[r²SCAN+U] TlNiOs₂O₈ [P-3, trigonal]: μ_0M = 0.063 T, spin polarization at E_F = 100 %
[HSE03] InHBr [C2/m, monoclinic]: calculated band gap = 2.34 eV
[r²SCAN] PtAu₅ [Cmmm, orthorhombic]: partial DOS of Pt 5d states at E_F per eV and Pt atom = 0.45, partial DOS of Au 5d states at E_F per eV and Au atom = 0.093
[r²SCAN] Ca₃InN₃ [P6₃/m, hexagonal], neutral Ca vacancy (VCa), 28-site supercell: mean outward relaxation of the nearest neighbours around the defect = -0.542 Å, largest displacement of a host atom = 2.567 Å
[r²SCAN] Ta₄Nb₃Pd [P4/mmm, tetragonal]: average Bader volume per Ta atom = 17.8 Å3, average Bader volume per Nb atom = 16.8 Å3, average Bader volume per Pd atom = 19.4 Å3
[r²SCAN] TiZn2Al5 [C2/m]: single-crystal elastic constant C11 = 177 GPa, single-crystal elastic constant C12 = 34.3 GPa, single-crystal elastic constant C13 = 52.8 GPa, single-crystal elastic constant C22 = 160 GPa, single-crystal elastic constant C23 = 56.8 GPa, single-crystal elastic constant C33 = 157 GPa
[r²SCAN+U] Tl₂FeRhO₆ [R3, rhombohedral]: Drude plasma energy ħΩ_p = 0.33 eV, rms electron group velocity at E_F = 1.61 ×10⁵ m/s, resistivity–mean free path product (ρλ) = 932 ×10⁻¹⁶ Ω m², lowest plasma frequency ω_p = 0.32 eV, largest principal plasma frequency = 0.35 eV, ρλ product along the best axis = 874 ×10⁻¹⁶ Ω m²
[PBEsol] Cu₄CaCdSi₂Te₈ [Amm2, orthorhombic]: harmonic mean of the directional hole effective masses = 0.150 mₑ, formation energy referenced to the I-42m phases of Cu₂CaSiTe₄ and Cu₂CdSiTe₄ = 9.113 meV per atom
[r²SCAN+rVV10] C₄H₁₀O₆Zn [C2/c, monoclinic]: hole effective mass along the b axis = 5.1 mₑ, c-axis hole effective mass = 8.9 mₑ
[r²SCAN with HSE06 band edges] Tb3WO6(BO3) [P63], Si on B's site: zero-phonon line for hole capture in charge state 0 = 4.00 eV, Franck-Condon shift d_FC for capture of a hole by a center of charge 0 = 1.64 eV, mean phonon energy E_ph for capture of a hole by the 0 charge state = 85 meV, lower bound to the Huang-Rhys S factor for hole capture at a centre in charge state 0 = 19.3, ΔE_b (classical, nonradiative hole capture, q = 0) = 0.85 eV, photoluminescence peak energy for radiative recombination of a valence-band hole with the defect in charge state 0 = 2.36 eV
[r²SCAN] Cu₂ScAlSe₄ [I-42m, tetragonal], (001) biaxial strain, ε = +1%: mean atomic volume = 23.0 Å³/atom
[r²SCAN] Ir₂CuZn [P4mm, tetragonal], uniaxial [100] strain of +1.5%: mean atomic volume = 13.5 Å³/atom
[r²SCAN+rVV10 with HSE06 band edges] CdSe [P6₃mc, hexagonal], Se vacancy (VSe), 2b site (1/3, 2/3, 0.44) (remark: further charges may be stable): (0/2+) transition level above the valence band = 0.85 eV, (0/2+) transition level below the conduction band = 0.71 eV
[r²SCAN] Mg₃(OH)₂F₄ [Pnnm, orthorhombic]: electron density-of-states effective mass = 0.50 mₑ, CB effective density of states at 300 K = 8.9e+18 cm⁻³, splitting between the lowest and second-lowest conduction bands = 2.01 eV, hole mass = 7.2 mₑ, density-of-states mass m_d* for holes = 11 mₑ, valence band effective density of states N_v at 300 K = 9.6e+20 cm⁻³
[HSE06] Pd₄TeSe₇ [P3m1, trigonal]: N(E) within ~0.4 eV of E_F = 0.298 states/eV per atom, frequency of the highest optical mode at Γ in the computed cell = 236.5 cm-1, formation energy referenced to the P-3m1 phases of PdTe₂ and PdSe₂ = 4.426 meV per atom
[r²SCAN+rVV10] SrAl₂As₂ [R-3m, rhombohedral]: root-mean-square displacement of strontium along the c axis at 298 K = 0.101 Å, root-mean-square displacement of strontium perpendicular to the c axis at 298 K = 0.089 Å, root-mean-square displacement of aluminum along the c axis at 298 K = 0.087 Å, root-mean-square displacement of aluminum perpendicular to the c axis at 298 K = 0.095 Å, root-mean-square displacement of arsenic along the c axis at 298 K = 0.093 Å, root-mean-square displacement of arsenic perpendicular to the c axis at 298 K = 0.081 Å